Computed values

compound & space group & functional & remark & result \\
\hline
orthorhombic Bi2SeS2 & Immm & r2SCAN+rVV10 & - & unit cell volume (Z = 2) 294.6 Å³ \\
AlAs & - & PW91 & - & unit cell volume (8 atoms) 188.0 Å³ \\
rhombohedral HfBi2MgO6 & R3 & r2SCAN+D3(BJ)-ATM & - & unit cell volume (hexagonal axes, Z = 3) 401.8 Å³; volume per atom 13.39 Å³ \\
MgCd4O5 & I4/m & r²SCAN & - & unit cell volume 249.6 Å³; number of atoms in the cell 20 \\
cubic Pd2Yb & Fd-3m & r²SCAN & doubtful: two programs disagree under PBEsol & unit cell volume (24 atoms) 433.6 Å³ \\
rhombohedral SrRb4I6 & R-3c & r2SCAN+rVV10 & - & unit cell volume (hexagonal axes, 66 atoms) 3046 Å³; volume per atom 46.15 Å³ \\
tetragonal InTi8 & I4/mmm & MACE-MPA-0 (machine-learned potential) & - & unit cell volume (18 atoms) 319.5 Å³; volume per atom 17.75 Å³ \\
rhombohedral Bi3SbSe6 & R3m & rVV10 & - & unit cell volume (hexagonal axes) 884.4 Å³; number of formula units Z 3 \\
tetragonal Al2LiSc3 & P4/mmm & GGA-PBEsol & - & unit cell volume 116.6 Å³; number of atoms in the cell 6 \\
tetragonal ZnAgTi4 & P4/mmm & GGA-PBEsol & - & unit cell volume 96.88 Å³; number of formula units Z 1 \\
tetragonal Ga2Pt9Nb & P4/mmm & r²SCAN & - & unit cell volume (Z = 1) 182.5 Å³ \\
tetragonal Pd11CoY4 & I4/mmm & r²SCAN & - & unit cell volume (Z = 2) 545.9 Å³; volume per atom 17.06 Å³ \\